Computed values

CaPd2SiAs (space group I4mm) / HSE06 / volume of the unit cell (10 atoms): 179.4 Å³
As1 Ba1 Li1 (space group P4/nmm, No. 129) / HSE06 / volume of the unit cell (Z = 2): 157.0 Å³
Be1 O3 Si1 (space group Ama2, No. 40) / HSE06 / volume of the unit cell: 243.0 Å³ / number of formula units Z: 4
O4 Ta1 V1 (space group P2/c, No. 13) / r2SCAN / volume of the unit cell (12 atoms): 130.7 Å³ / volume per atom: 10.89 Å³
Ba1 Sr1 (space group Fd-3m, No. 227) / PET-OMat-S (machine-learned potential) / volume of the unit cell: 933.2 Å³ / number of formula units Z: 8
Ba2 Ga4 Li3 Pd1 (space group P-4m2, No. 115) / r2SCAN / volume of the unit cell (10 atoms): 232.5 Å³ / volume per atom: 23.25 Å³
Cd1 Mg1 Te4 Zn2 (space group P-4m2, No. 115) / MACE-MPA-0 (machine-learned potential) / volume of the unit cell: 261.5 Å³ / number of formula units Z: 1
Cd4 S3 Se1 (space group P3m1, No. 156) / PBE / volume of the unit cell: 216.0 Å³ / number of atoms in the cell: 8